Simulation summary

We ran HSE06 on oxygen incorporated on the sulfur sublattice in Nb2PS10 in P21212 (multiplicity 4, Wyckoff letter c, fractional position 0.19, 0.72, 0.07) and found that its transition level above valence band (0/-2) is 1.44 eV and its transition level below conduction band (0/-2) is 0.92 eV. When a missing sulfur atom in potassium lanthanum sulfide in R-3m is calculated with r²SCAN+rVV10 with HSE06 band edges (remark: further charges may be stable), the transition level above valence band (+2/+1) is 2.02 eV, the transition level below conduction band (+2/+1) is 1.46 eV, the transition level above valence band (+1/0) is 3.23 eV and the transition level below conduction band (+1/0) is 0.25 eV. We ran r2SCAN on Y on La's site next to a vacancy of O in hexagonal La2O3 in P-3m1 and found that its transition level above valence band (+2/+1) is 3.19 eV, its transition level above valence band (+1/0) is 3.53 eV and its transition level above valence band (0/-2) is 4.30 eV. We ran HSE06 on B on Ga's site in wurtzite GaN in P63mc and found that its transition level above valence band (+1/0) is 0.04 eV and its transition level below conduction band (+1/0) is 3.15 eV.